ordered Ba₀.₅Sr₀.₅Zn (space group R3m, no. 160), La atom occupying a Ba lattice site (La_Ba), on 1 of 7 sublattice sites by HSE -> density of states N(E) averaged over approximately E_F ± 0.4 eV 0.816 states/eV per atom
ordered Cd₀.₂₅Zn₀.₇₅Te (space group P1, no. 1), Al atom occupying a Cd lattice site (Al_Cd), on 1 of 4 sublattice sites by HSE -> computed maximum bandgap in the neighbourhood of the Fermi energy 1.879 eV, computed electronic gap between occupied and empty levels 0.000 eV
C16H14N2O5 (space group P-1) by r2SCAN+rVV10 -> volume per atom 9 Å³ per atom
MgS (space group R3m, no. 160) by r²SCAN -> mean on-site force constant Φ_ii of Mg 113 N/m, mean on-site force constant Φ_ii of S 127 N/m
titanium trialuminide (112)/aluminum phosphide (110) interface by r2SCAN+rVV10 with HSE06 band edges (remark: this method failed a lab check: a barrier's change between two metals on one substrate) -> barrier height Φ_Bn 0.595 eV, barrier height Φ_Bp 1.67 eV
stannite Cu₂CdSiTe₄ (space group I4̄2m, no. 121) by r2SCAN+rVV10 -> thermal expansion coefficient along the a axis at 300 K 9.1 10⁻⁶/K, thermal expansion coefficient along the b axis at 300 K 9.1 10⁻⁶/K, axial thermal expansivity α_c at 300 K 7.6 10⁻⁶/K
SrIn₆ (space group P4/nbm, no. 125) by r²SCAN -> volume per atom 28 Å³ per atom
Fe₂Co (space group Cmmm, no. 65) by r²SCAN -> position of the reflectivity dip 410 nm, reflectance at the dip 51 %
Fm-3m PrH2(110) on Fd-3m La2Zr2O7(110) by r2SCAN+rVV10 -> shortest interatomic distance across the interface 2.10 Å, interface dipole -0.58 eV
Sr₃(BO₃)As (space group P6₃/mmc, no. 194), absolute temperature 600 K by r²SCAN -> lattice thermal conductivity (k_L) 1.5 W/mK, isotopically pure lattice thermal conductivity 1.5 W/mK, phonon thermal conductivity κ_ph in grains of size 100 nm 1.3 W/mK, lattice contribution to the thermal diffusivity 0.76 mm²/s, C_V 1.92 MJ/(m³ K), heat-capacity-weighted relative anharmonic linewidth (% of phonon frequency) 5.0
ordered HfAuIn₀.₂₅Ga₀.₇₅ (space group P4̄3m, no. 215), at a pressure of 4 GPa by HSE -> lattice parameter a 6.227 Å, crystal density 12.56 g cm⁻³, average nearest-neighbor distance 2.682 Å, shortest center-to-vertex distance in the Ga coordination polyhedron 2.682 Å, maximum first-shell bond length around gallium 2.682 Å, relative volume change -2.812 %
Rb₂LaNb₂O₇Cl (space group P4/mmm, no. 123), N atom occupying an O lattice site (N_O) (6-fold site), doped with 14.3% nitrogen by AM05 -> computed maximum bandgap in the neighbourhood of the Fermi energy 0.205 eV